## trigonal BaSi2 in P-3m1, face: (0 0 1)
DFT-r2SCAN results
proportion of the equilibrium crystal habit covered by {0001} faces: 0.0 %